HSE06 run on SrVSbO₆ [P1̄], ordering with P1̄ symmetry, 67% of pairs unlike finished: onset of strong absorption (10 per μm) = 3.940 eV, reflectance at 589 nm = 12.35 %, refractive index at 589 nm = 2.083, extinction coefficient at 589 nm = 0.000, refractive index at 193 nm = 2.045, extinction coefficient at 193 nm = 0.743
DD-r²SCANH run on Zr₂SOH₂Br₂ [Pm] finished: onset of strong absorption (10 per μm) = 3.990 eV, reflectance at 589 nm = 18.09 %, refractive index at 589 nm = 2.480, extinction coefficient at 589 nm = 0.000, refractive index at 193 nm = 2.691, extinction coefficient at 193 nm = 1.576
HSE06 run on Lu₂TaNbO₈ [P2], constrained to the Gd₂TaNbO₈ lattice finished: onset of strong absorption (10 per μm) = 5.655 eV, reflectance at 589 nm = 13.87 %, refractive index at 589 nm = 2.187, extinction coefficient at 589 nm = 0.000, refractive index at 193 nm = 2.980, extinction coefficient at 193 nm = 0.898
HSE06 run on CdSc₂SnO₆ [R3], -1% uniaxial strain parallel to [0001] finished: onset of strong absorption (10 per μm) = 5.305 eV, reflectance at 589 nm = 11.23 %, refractive index at 589 nm = 2.008, extinction coefficient at 589 nm = 0.000, refractive index at 193 nm = 2.599, extinction coefficient at 193 nm = 0.507
B3PW91 run on BeHg₃SeTe₃ [Amm2], at a pressure of 3 GPa finished: onset of strong absorption (10 per μm) = 2.452 eV, reflectance at 589 nm = 28.28 %, refractive index at 589 nm = 3.230, extinction coefficient at 589 nm = 0.348, refractive index at 193 nm = 2.078, extinction coefficient at 193 nm = 1.992
TM run on NaCuSe [Cmme] finished: onset of strong absorption (10 per μm) = 2.832 eV, reflectance at 589 nm = 21.44 %, refractive index at 589 nm = 2.725, extinction coefficient at 589 nm = 0.004, refractive index at 193 nm = 1.424, extinction coefficient at 193 nm = 1.417
r2SCAN run on SrGeP2O8 [C2/m], +2.4% biaxial strain in the (001) plane, other dimensions held finished: onset of strong absorption (10 per μm) = 5.921 eV, reflectance at 589 nm = 6.545 %, refractive index at 589 nm = 1.688, extinction coefficient at 589 nm = 0.000, refractive index at 193 nm = 1.956, extinction coefficient at 193 nm = 0.196
MN12-SX run on 2H-tungsten ditelluride [P6₃/mmc], +1.5% uniaxial strain parallel to [112̄0] (remark: doubtful) finished: onset of strong absorption (10 per μm) = 1.624 eV
PBEsol run on In2CS [I-42d] finished: onset of strong absorption (10 per μm) = 2.265 eV, reflectance at 589 nm = 29.42 %, refractive index at 589 nm = 3.319, extinction coefficient at 589 nm = 0.395, refractive index at 193 nm = 1.732, extinction coefficient at 193 nm = 1.917
TASK run on Cu₂ScAlO₄ [R3̄m], 1/1 superlattice finished: onset of strong absorption (10 per μm) = 3.056 eV, reflectance at 589 nm = 15.48 %, refractive index at 589 nm = 2.297, extinction coefficient at 589 nm = 0.000, refractive index at 193 nm = 1.971, extinction coefficient at 193 nm = 0.546
HSE06 run on Sc3InCr2O12 [Amm2] finished: onset of strong absorption (10 per μm) = 3.773 eV, reflectance at 589 nm = 16.39 %, refractive index at 589 nm = 2.361, extinction coefficient at 589 nm = 0.000, refractive index at 193 nm = 2.132, extinction coefficient at 193 nm = 0.946
PBEsol run on ZnInAsSe [R3m], +4.5% (0001) biaxial strain finished: onset of strong absorption (10 per μm) = 1.591 eV, reflectance at 589 nm = 37.64 %, refractive index at 589 nm = 3.861, extinction coefficient at 589 nm = 1.067, refractive index at 193 nm = 1.345, extinction coefficient at 193 nm = 2.198